First-principles data

Within r2SCAN+SOC, p-type conduction in InPt2Zr2Sb [I-42d, tetragonal] (remark: The undoped crystal's own electrons and holes change the coefficient by 10 μV/K or more up to 10¹⁹ per cm³ at 900 K, and the second set's often at heavier doping and lower temperature too. Those values hang on the gap, and on giving electrons and holes the same relaxation time. HSE06 gives these bands a gap of 1.16 eV) is found to have a thermopower at 900 K for a doping level of 1e+18 cm⁻³ of 262 uV/K, a thermopower at 900 K for a doping level of 1e+19 cm⁻³ of 494 uV/K, a thermopower at 900 K for a doping level of 1e+20 cm⁻³ of 309 uV/K and a thermopower at 900 K for a doping level of 1e+21 cm⁻³ of 130 uV/K.
Within r2SCAN+SOC, p-type conduction in ordered Sr1.25Ca0.75Si [Pm, monoclinic] (remark: The undoped crystal's own electrons and holes change the coefficient by 10 μV/K or more up to 10¹⁸ per cm³ at 600 K and up to 10¹⁹ at 900 K, and the second set's often at heavier doping and lower temperature too. Those values, of which some even have their sign reversed, hang on the gap, and on giving electrons and holes the same relaxation time. r2SCAN usually makes a gap too narrow. HSE06 gives these bands a gap of 0.84 eV) is found to have a thermopower at 900 K for a doping level of 1e+18 cm⁻³ of -211 uV/K, a thermopower at 900 K for a doping level of 1e+19 cm⁻³ of 325 uV/K, a thermopower at 900 K for a doping level of 1e+20 cm⁻³ of 329 uV/K and a thermopower at 900 K for a doping level of 1e+21 cm⁻³ of 146 uV/K.
P-type conduction in As2SeS2 [P21/c, monoclinic] was studied in HSE06+SOC, where its thermopower at 900 K for a doping level of 1e+18 cm⁻³ equals 720 uV/K, its thermopower at 900 K for a doping level of 1e+19 cm⁻³ equals 521 uV/K, its thermopower at 900 K for a doping level of 1e+20 cm⁻³ equals 325 uV/K and its thermopower at 900 K for a doping level of 1e+21 cm⁻³ equals 143 uV/K.
Holes in CuGeAsS [R3m] was studied in HSE06+SOC, where its thermopower at 900 K for a doping level of 1e+18 cm⁻³ equals -139 uV/K, its thermopower at 900 K for a doping level of 1e+19 cm⁻³ equals 206 uV/K, its thermopower at 900 K for a doping level of 1e+20 cm⁻³ equals 245 uV/K and its thermopower at 900 K for a doping level of 1e+21 cm⁻³ equals 92 uV/K.
Conduction electrons in ScYO3 [R-3, rhombohedral] was studied in r2SCAN+SOC, where its thermopower at 900 K for a doping level of 1e+18 cm⁻³ equals -844 uV/K, its thermopower at 900 K for a doping level of 1e+19 cm⁻³ equals -646 uV/K, its thermopower at 900 K for a doping level of 1e+20 cm⁻³ equals -448 uV/K and its thermopower at 900 K for a doping level of 1e+21 cm⁻³ equals -253 uV/K.
Within r2SCAN+SOC, conduction electrons in SnInRh3Se2 [R-3m, rhombohedral] (remark: The undoped crystal's own electrons and holes change the coefficient by 10 μV/K or more up to 10²¹ per cm³ at 300 K, up to 10²¹ at 600 K and up to 10²¹ at 900 K, and the second set's often at heavier doping and lower temperature too. Those values hang on the overlap, and on giving electrons and holes the same relaxation time. r2SCAN can close a real gap. HSE06 gives these bands no gap) is found to have a thermopower at 900 K for a doping level of 1e+18 cm⁻³ of -8 uV/K, a thermopower at 900 K for a doping level of 1e+19 cm⁻³ of -9 uV/K, a thermopower at 900 K for a doping level of 1e+20 cm⁻³ of -12 uV/K and a thermopower at 900 K for a doping level of 1e+21 cm⁻³ of -37 uV/K.
Within r2SCAN+SOC, conduction electrons in matlockite-type NdOCl is found to have a thermopower at 900 K for a doping level of 1e+18 cm⁻³ of -563 uV/K, a thermopower at 900 K for a doping level of 1e+19 cm⁻³ of -367 uV/K, a thermopower at 900 K for a doping level of 1e+20 cm⁻³ of -187 uV/K and a thermopower at 900 K for a doping level of 1e+21 cm⁻³ of -113 uV/K.
P-type conduction in NiHoSb [F-43m, cubic] was studied in r2SCAN+SOC (remark: The undoped crystal's own electrons and holes change the coefficient by 10 μV/K or more up to 10¹⁹ per cm³ at 600 K and up to 10²⁰ at 900 K, and the second set's often at heavier doping and lower temperature too. Those values hang on the gap, and on giving electrons and holes the same relaxation time. In the DFT code and without spin-orbit coupling, HSE06 gives these bands a gap of 0.44 eV), where its thermopower at 900 K for a doping level of 1e+18 cm⁻³ equals 36 uV/K, its thermopower at 900 K for a doping level of 1e+19 cm⁻³ equals 108 uV/K, its thermopower at 900 K for a doping level of 1e+20 cm⁻³ equals 227 uV/K and its thermopower at 900 K for a doping level of 1e+21 cm⁻³ equals 95 uV/K.
P-type conduction in SrAl2O7B2 [R-3c, rhombohedral] was studied in r2SCAN+SOC (remark: The holes are so heavy that they may hop rather than move in bands, which the calculation assumes), where its thermopower at 900 K for a doping level of 1e+18 cm⁻³ equals 860 uV/K, its thermopower at 900 K for a doping level of 1e+19 cm⁻³ equals 662 uV/K, its thermopower at 900 K for a doping level of 1e+20 cm⁻³ equals 463 uV/K and its thermopower at 900 K for a doping level of 1e+21 cm⁻³ equals 263 uV/K.
Within HSE06+SOC, holes in Mo2SeS3 [P3m1] is found to have a thermopower at 900 K for a doping level of 1e+18 cm⁻³ of 586 uV/K, a thermopower at 900 K for a doping level of 1e+19 cm⁻³ of 404 uV/K, a thermopower at 900 K for a doping level of 1e+20 cm⁻³ of 215 uV/K and a thermopower at 900 K for a doping level of 1e+21 cm⁻³ of 94 uV/K.
Conduction electrons in CdSiN2 [I-42d, tetragonal] was studied in r2SCAN+SOC, where its thermopower at 900 K for a doping level of 1e+18 cm⁻³ equals -494 uV/K, its thermopower at 900 K for a doping level of 1e+19 cm⁻³ equals -298 uV/K and its thermopower at 900 K for a doping level of 1e+20 cm⁻³ equals -127 uV/K.
P-type conduction in MgBi2O4 [C2/m, monoclinic] was studied in r2SCAN+SOC, where its thermopower at 900 K for a doping level of 1e+18 cm⁻³ equals 807 uV/K, its thermopower at 900 K for a doping level of 1e+19 cm⁻³ equals 609 uV/K, its thermopower at 900 K for a doping level of 1e+20 cm⁻³ equals 412 uV/K and its thermopower at 900 K for a doping level of 1e+21 cm⁻³ equals 225 uV/K.